Computed values

We ran DFT (r2SCAN) on Tl2Fe2USe4 (C2/m) and found that its energy above hull is 66 meV/atom, its cohesive energy is 3.97 eV/atom, its states at Fermi level is 0.22 per eV per atom, its unenhanced Sommerfeld coefficient is 4.68 mJ/(mol K²), its density is 7.75 g/cm³ and its formation energy with spin-orbit coupling is -0.709 eV/atom.